{"compound": "Hf24Si15Sb", "space_group": "Imm2", "system": "dilute Sb solute", "method": "r2SCAN", "enthalpy of solution of the dopant [eV]": -0.22, "dopant solution energy at the solubility limit [eV]": 0.52, "solute misfit volume ΔV [Å³]": 10.0, "dopant–vacancy binding energy [eV]": 0.80}
{"compound": "Tl2Hg3S4", "space_group": "C2/c", "method": "OFR2", "E_form [eV atom⁻¹]": -0.28}
{"compound": "monoclinic MoZr2", "space_group": "C2/m, No. 12", "method": "r2SCAN", "reflection dip wavelength λ_dip [nm]": 610, "reflectance at the dip minimum [%]": 52}
{"compound": "monoclinic CeBaCl6", "space_group": "C2/m, No. 12", "method": "r2SCAN+rVV10", "number of 5p electrons per barium atom in filled states": 6.0, "normalized first moment of the occupied Ba 5p projected density of states about the VBM [eV]": -11.08, "number of 5d electrons per cerium atom in filled states": 2.0, "number of 4f electrons per cerium atom in filled states": 1.0, "normalized first moment of the occupied Ce 4f projected density of states about the VBM [eV]": -0.83, "number of 3p electrons per chlorine atom in filled states": 5.5}